With PBE, we obtain for La2NiO4 (Cmce, #64) a magnetic moment per formula unit of 0.00 μB. With MGGAC, we obtain for TaMoCo5Pt (P4/mmm, #123) (remark: another spin order may be lower) a total spin moment of 2.24 μB per formula unit. With HSE06, we obtain for SrZn2O3 (Cmc21, #36) a M_tot of 0.00 μB per formula unit. Calculations on Zr3AlSi2N (Fd-3m, #227) with r2SCAN yield a total magnetic moment per formula unit of 0.00 μB. Calculations on SbVSe4 (P63/mmc, #194) with LDA (remark: another spin order may be lower) yield a magnetic moment of 1.05 μB/formula unit. Calculations on Sr(OH)F (P-421m, #113) with r2SCAN+rVV10 yield a total magnetic moment of 0.00 μB/formula unit. Calculations on Ca2InGa2GeSi2O12F (P21/m) with r2SCAN yield a net magnetisation per formula unit of 0.00 μ_B. With HSE06+D3, we obtain for PtSn2Se6 (R-3) a total spin moment of 0.00 μB per formula unit.